DFT results

RbCs$_{5}$P$_{2}$ (No. 156) was studied in r2SCAN, where its lowest zone-center optical phonon frequency (negative if imaginary) equals 19.03 cm-1. Within HSE06, MgAg$_{2}$SiSe$_{4}$ (No. 121) (+3% uniaxial deformation along [001], cell otherwise fixed) is found to have a lowest zone-center optical phonon frequency (negative if imaginary) of 44.19 cm-1. Within PBEsol, Ga$_{4}$N$_{2}$AsSb (No. 25) is found to have a lowest zone-center optical phonon frequency (negative if imaginary) of -86.85 cm-1. Within HSE06, SrMgF4 (I41/a) is found to have a lowest zone-center optical phonon frequency (negative if imaginary) of 84.70 cm-1. Within rVV10, HfPbSe$_{3}$Te (No. 156) (biaxially strained by +2.4% in the (0001) plane) is found to have a lowest zone-center optical phonon frequency (negative if imaginary) of 16.02 cm-1. InGa$_{6}$N$_{4}$Sb$_{3}$ (No. 8) was studied in r2SCAN, where its lowest zone-center optical phonon frequency (negative if imaginary) equals 37.19 cm-1. Ba$_{6}$ZrO$_{8}$ (No. 225) was studied in r2SCAN, where its lowest zone-center optical phonon frequency (negative if imaginary) equals 25.75 cm-1, its mean κ$_{lat}$ (T = 300 K) equals 1.952 W/(m K) and its lattice thermal conductivity (κ$_{xx}$ + κ$_{yy}$ + κ$_{zz}$)/3 at 300 K with one isotope per element equals 1.955 W/(m K). NaO$_{3}$ (No. 4) was studied in r2SCAN, where its lowest zone-center optical phonon frequency (negative if imaginary) equals 79.59 cm-1. Within PET-OMat-S (machine-learned potential), NaSbSe$_{2}$ (No. 166) (biaxially strained by -1.5% in the (11-20) plane) is found to have a lowest zone-center optical phonon frequency (negative if imaginary) of 58.45 cm-1. HfRuNiSi$_{2}$ (No. 119) was studied in PBEsol, where its lowest zone-center optical phonon frequency (negative if imaginary) equals 116.0 cm-1. In$_{3}$Ga$_{3}$Sb$_{2}$P$_{4}$ (No. 8) (biaxially strained by -0.8% in the (001) plane) was studied in PBEsol, where its lowest zone-center optical phonon frequency (negative if imaginary) equals 27.29 cm-1. Cd3Zn2Se2Te3 (R3m) (+0.75% biaxial strain in the (0001) plane) was studied in PBEsol, where its lowest zone-center optical phonon frequency (negative if imaginary) equals 23.83 cm-1. Within PET-OMAD-S (machine-learned potential), SnGe$_{5}$C$_{2}$ (No. 160) (biaxially strained by -0.75% in the (0001) plane) is found to have a lowest zone-center optical phonon frequency (negative if imaginary) of 46.18 cm-1. Within PET-OMat-S (machine-learned potential), Tl$_{3}$NaS$_{2}$ (No. 115) is found to have a lowest zone-center optical phonon frequency (negative if imaginary) of -43.27 cm-1. Within PBEsol, LaNbSi3 (P63/mmc) is found to have a lowest zone-center optical phonon frequency (negative if imaginary) of 92.72 cm-1, an ab-plane electron-phonon resistivity at 300 K of 60.08 μΩ-cm, a phonon-limited electrical resistivity ρ$_{c}$ at 300 K of 43.15 μΩ-cm, an e-ph coupling constant of 0.552 and an electron mean free path λ (300 K) of 4.859 nm. Within PET-MAD-S 1.6 (machine-learned potential), AgCuTl$_{2}$S$_{4}$ (No. 121) is found to have a lowest zone-center optical phonon frequency (negative if imaginary) of 44.55 cm-1. B$_{2}$Al$_{4}$P$_{3}$As$_{3}$ (No. 156) was studied in r2SCAN, where its lowest zone-center optical phonon frequency (negative if imaginary) equals 51.58 cm-1. Within EAM (force field), NiPt$_{3}$ (No. 47) is found to have a lowest zone-center optical phonon frequency (negative if imaginary) of 71.62 cm-1. InGa$_{2}$BSb$_{3}$P (No. 8) (biaxially strained by +1% in the (010) plane) was studied in r2SCAN, where its lowest zone-center optical phonon frequency (negative if imaginary) equals 37.65 cm-1. Within PET-OMat-S (machine-learned potential), WTi2SiC4 (P3m1) is found to have a lowest zone-center optical phonon frequency (negative if imaginary) of 82.21 cm-1. Within PBEsol, MoB$_{3}$ (No. 166) (+2.4% biaxial (0001) strain at constant perpendicular cell length) is found to have a lowest zone-center optical phonon frequency (negative if imaginary) of 235.5 cm-1. Within PBEsol, FeAlGe (No. 129) (sheared by +2.25% between the [110] and [001] axes) is found to have a lowest zone-center optical phonon frequency (negative if imaginary) of 151.9 cm-1. Within r2SCAN, RbCd4P2As (R-3m) is found to have a lowest zone-center optical phonon frequency (negative if imaginary) of 37.01 cm-1. Within PBEsol, Mg2PtSn (P63/mmc) is found to have a lowest zone-center optical phonon frequency (negative if imaginary) of 44.17 cm-1. YNi$_{2}$GeP (No. 107) was studied in LDA, where its lowest zone-center optical phonon frequency (negative if imaginary) equals 116.7 cm-1. Within r2SCAN, Pd$_{4}$AuCuSn$_{2}$ (No. 47) is found to have a lowest zone-center optical phonon frequency (negative if imaginary) of 49.33 cm-1. Within HSE06, GaAlBP$_{3}$ (No. 44) (at the lattice parameters of GaAlBAs$_{3}$) is found to have a lowest zone-center optical phonon frequency (negative if imaginary) of 122.5 cm-1. SrPt$_{2}$Cd$_{3}$ (No. 191) was studied in PBEsol, where its lowest zone-center optical phonon frequency (negative if imaginary) equals 54.20 cm-1. Within LDA, cinnabar-type CdTe (No. 152) (ε_[1-100] = -0.5%, uniaxial) is found to have a lowest zone-center optical phonon frequency (negative if imaginary) of 25.33 cm-1. Within HSE06, beta-Sn (I41/amd) (-0.5% uniaxial strain along [001]) is found to have a lowest zone-center optical phonon frequency (negative if imaginary) of 46.78 cm-1. Within PET-OMat-S (machine-learned potential), TiZnBi (I4/mmm) (+3.6% shear strain between [110] and [001]) is found to have a lowest zone-center optical phonon frequency (negative if imaginary) of 54.62 cm-1. Within r2SCAN, ZrAl$_{2}$Mn$_{3}$ (No. 123) is found to have a lowest zone-center optical phonon frequency (negative if imaginary) of 132.5 cm-1.